Calculated properties

C5H8N12O5 (P-1)
functional: r2SCAN+rVV10
energy above hull: 467 meV/atom
cohesive energy: 4.38 eV/atom
density: 1.87 g/cm³